Task: estimate the HSE result for Gd2S3-type Y2O3 in Pnma.
Answer: conventional cell volume 254.2 Å³ and number of formula units Z 4

Task: estimate the MACE-MPA-0 (machine-learned potential) result for LaSc₂Al₃ in P4/mmm, #123.
Answer: volume of the conventional unit cell (6 atoms) 131.3 Å³

Task: estimate the PET-OMat-S (machine-learned potential) result for Ti2Si3Ge in C2.
Answer: unit-cell volume 175.8 Å³ and number of formula units Z 2

Q: What does SevenNet-0 (machine-learned potential) give for Lu₂Sc₂Cu₄O₄Se₃S in I4mm, #107?
A: The unit cell volume (Z = 2) is 481.4 Å³.

Q: What does r²SCAN give for UIrGe in P-62m?
A: The unit cell volume (9 atoms) is 171.8 Å³.

Task: estimate the HSE result for Ba2Ca2SbTe2Cl in I4/mmm.
Answer: unit cell volume 606.2 Å³ and number of atoms in the cell 16

Q: What does PET-MAD-S 1.6 (machine-learned potential) give for K3AuGe4 in Pmmn?
A: The conventional cell volume is 486.1 Å³ and the number of formula units Z is 2.

Task: estimate the GGA-PBEsol result for BaMgIn₂ in Fm3̄m, #225.
Answer: cell volume 458.9 Å³ and number of atoms in the cell 16

Task: estimate the r²SCAN result for Hf₃TiNb₂N₆ in P3̄m1, #164.
Answer: volume of the unit cell 131.6 Å³, number of formula units Z 1 and volume per atom 10.96 Å³

Q: What does GGA-PBE give for BaGdCuTe₃ in Cmcm, #63?
A: The unit cell volume (Z = 4) is 771.1 Å³ and the volume per atom is 32.13 Å³.

Task: estimate the PET-MAD-S 1.6 (machine-learned potential) result for V₂GaC in R3̄m, #166.
Answer: unit cell volume (hexagonal axes) 142.5 Å³, number of formula units Z 3 and volume per atom 11.87 Å³

Q: What does r2SCAN+D3(BJ) give for TiSe2 in R-3m?
A: The unit cell volume (hexagonal axes, 9 atoms) is 202.2 Å³.

Q: What does PET-OMat-S (machine-learned potential) give for W₃Ru₃AlSi₂ in P6̄2m, #189?
A: The cell volume (9 atoms) is 130.0 Å³.

Q: What does HSE06+D3(BJ) give for TiSTe in P6̄m2, #187?
A: The unit cell volume is 128.0 Å³ and the number of atoms in the cell is 6.

Q: What does GGA-PBEsol give for Y₂LaGaN in P4/mmm, #123?
A: The unit-cell volume (5 atoms) is 111.2 Å³.

Task: estimate the r²SCAN result for TaRuCu₂Pt₂ in Imm2, #44.
Answer: unit cell volume 172.6 Å³, number of atoms in the cell 12 and volume per atom 14.38 Å³